DFT results

Task: estimate the r2SCAN+rVV10 result for C10H20Cl2CuN4O10 in P-1, No. 2.
Answer: volume of the conventional unit cell 428.6 Å³ and number of atoms in the cell 47

Q: What does r2SCAN+U give for F5MgPu in C2/c, No. 15?
A: The unit cell volume is 429.2 Å³ and the number of formula units Z is 4.

Q: What does r2SCAN+U give for Co3TeO6 in C2/c?
A: The volume of the unit cell (Z = 12) is 1357 Å³ and the volume per atom is 11.31 Å³.

Q: What does PET-OMAD-S (machine-learned potential) give for Bf-BTi?
A: The unit cell volume is 83.17 Å³ and the number of formula units Z is 4.